calcium thiocyanate (Ca(SCN)2) in C2/c, at T = 300 K
functional: DFT (r2SCAN)
isochoric heat capacity: 1.77 MJ/(m³ K)

Cs3(B12H12)I in R-3m, at T = 300 K
functional: DFT (r2SCAN)
isochoric heat capacity: 1.25 MJ/(m³ K)
heat capacity weighted anharmonic linewidth percent of frequency: 7.4

RbCr(SO4)2 in P-3, at T = 600 K
functional: r²SCAN+U
isochoric heat capacity: 2.55 MJ/(m³ K)

tin sesquioxide (Sn2O3) in C2/m, at T = 300 K
functional: r²SCAN+rVV10
isochoric heat capacity: 2.09 MJ/(m³ K)
cubic forces at classical thermal displacements percent of harmonic: 16